{"compound": "La8Mg2Ag", "space_group": "C2/m, monoclinic", "method": "r²SCAN", "conventional cell volume [Å³]": 739.9, "number of atoms in the cell": 22, "volume per atom [Å³]": 33.63}
{"compound": "LiMg2AlSe4", "space_group": "I-4", "method": "HSE06", "conventional cell volume [Å³]": 394.5, "number of formula units Z": 2}
{"compound": "BiCrCl6", "space_group": "R3, rhombohedral", "method": "r2SCAN+rVV10", "conventional cell volume (hexagonal axes) [Å³]": 627.1, "number of formula units Z": 3, "volume per atom [Å³]": 26.13}
{"compound": "BaSrMn4O8", "space_group": "P-31m, trigonal", "method": "PBEsol", "conventional cell volume [Å³]": 205.0, "number of formula units Z": 1}
{"compound": "MgZr2In3", "space_group": "P4/mmm, tetragonal", "method": "PBEsol", "conventional cell volume [Å³]": 129.1, "number of formula units Z": 1}
{"compound": "infinite-layer CaCuO2", "method": "LAK", "conventional cell volume (Z = 1) [Å³]": 48.35, "volume per atom [Å³]": 12.09}
{"compound": "Cs2ClBr", "space_group": "P4mm, tetragonal", "method": "PBE", "conventional cell volume [Å³]": 475.5, "number of formula units Z": 3}
{"compound": "Bi2CdS4", "space_group": "C2/m", "method": "PBE+D3", "conventional cell volume (28 atoms) [Å³]": 670.6}
{"compound": "YbZrF6", "space_group": "Fm-3m, cubic", "method": "r²SCAN", "conventional cell volume [Å³]": 635.5, "number of atoms in the cell": 32}
{"compound": "Sr2Ag4Nb3O10", "space_group": "P-42m, tetragonal", "method": "r2SCAN+rVV10", "conventional cell volume [Å³]": 277.0, "number of atoms in the cell": 19}
{"compound": "CsFeNiF5", "space_group": "Imma", "method": "PBE+U", "conventional cell volume (Z = 4) [Å³]": 537.6}
{"compound": "cubic perovskite AgMgF3", "method": "WC", "conventional cell volume (Z = 1) [Å³]": 60.12}
{"compound": "rock-salt NaF", "space_group": "Fm-3m", "method": "LDA", "conventional cell volume (8 atoms) [Å³]": 91.28, "volume per atom [Å³]": 11.41}
{"compound": "TaW2", "space_group": "I4/mmm, tetragonal", "method": "PBEsol", "conventional cell volume (6 atoms) [Å³]": 97.32}
{"compound": "cubic perovskite BaTiO3", "method": "PBEsol", "conventional cell volume [Å³]": 62.67, "number of atoms in the cell": 5, "volume per atom [Å³]": 12.53}
{"compound": "Cs2PbF6", "space_group": "Fm-3m, cubic", "method": "r2SCAN+rVV10", "conventional cell volume [Å³]": 749.2, "number of atoms in the cell": 36}
{"compound": "In2BNAs2", "space_group": "P3m1, trigonal", "method": "PBEsol", "conventional cell volume [Å³]": 112.4, "number of formula units Z": 1, "volume per atom [Å³]": 18.74}
{"compound": "Al8NAs4Sb3", "space_group": "R3m", "method": "r²SCAN", "conventional cell volume (hexagonal axes, 48 atoms) [Å³]": 1134}
{"compound": "TaGa2Al", "space_group": "I-4m2, tetragonal", "method": "HSE06", "conventional cell volume (8 atoms) [Å³]": 125.0}
{"compound": "PbSn4SeTe4", "space_group": "I4mm, tetragonal", "method": "PBE", "conventional cell volume (20 atoms) [Å³]": 655.8}
{"compound": "Cs5Lu3Cr2S10", "space_group": "R-3m, rhombohedral", "method": "r2SCAN+rVV10", "conventional cell volume (hexagonal axes) [Å³]": 1523, "number of atoms in the cell": 60, "volume per atom [Å³]": 25.38}
{"compound": "NaAg3ZrTe4", "space_group": "P-43m", "method": "r²SCAN", "conventional cell volume [Å³]": 294.8, "number of atoms in the cell": 9}
{"compound": "Ba2RuZnN", "space_group": "P4/mmm, tetragonal", "method": "PBEsol", "conventional cell volume (Z = 1) [Å³]": 120.7}
{"compound": "lithiowodginite (LiTa3O8)", "method": "r²SCAN", "conventional cell volume [Å³]": 550.1, "number of formula units Z": 4}
{"compound": "Y4Au2InGa", "space_group": "R-3m, rhombohedral", "method": "r²SCAN", "conventional cell volume (hexagonal axes) [Å³]": 576.8, "number of atoms in the cell": 24, "volume per atom [Å³]": 24.03}
{"compound": "PbAg2SiSTe3", "space_group": "Cm", "method": "r2SCANh+SOC", "conventional cell volume [Å³]": 476.1, "number of formula units Z": 2}
{"compound": "Hg7P4Cl6", "space_group": "Pa-3, cubic", "method": "r2SCAN+rVV10", "conventional cell volume [Å³]": 1678, "number of formula units Z": 4}
{"compound": "Ti3Ta2C4", "space_group": "C2/m, monoclinic", "method": "r²SCAN", "conventional cell volume [Å³]": 208.1, "number of atoms in the cell": 18, "volume per atom [Å³]": 11.56}
{"compound": "Cd2PbS2Te", "space_group": "P3m1, trigonal", "method": "PBEsol", "conventional cell volume (Z = 1) [Å³]": 186.0}
{"compound": "Ni3Sn2Sb", "space_group": "Cmcm", "method": "PBEsol", "conventional cell volume [Å³]": 401.3, "number of atoms in the cell": 24, "volume per atom [Å³]": 16.72}
{"compound": "TiNbAl4", "space_group": "Pm, monoclinic", "method": "r²SCAN", "conventional cell volume (Z = 1) [Å³]": 94.95, "volume per atom [Å³]": 15.83}
{"compound": "Cs2AgYCl6", "space_group": "Fm-3m, cubic", "method": "MACE-MPA-0 (machine-learned potential)", "conventional cell volume (40 atoms) [Å³]": 1289, "volume per atom [Å³]": 32.22}